DFT results

| Formula | Symmetry | Theory | Result |
|---|---|---|---|
| trigonal Cr3TiTe8 | P-3m1, #164 | r2SCAN+rVV10 | density 6.42 g/cm³; energy above competing phases 20 meV/atom; cohesive energy 3.49 eV/atom; states at Fermi level 0.40 per eV per atom |
| orthorhombic TaAu5 | Cmmm, #65 | r²SCAN | density 18.37 g/cm³; mean distance to the nearest neighbour 2.789 Å; lattice constant a 4.407 Å; lattice constant b 12.00 Å; lattice constant c 3.986 Å; mean distance from the Au site to its 12 nearest neighbours 2.928 Å |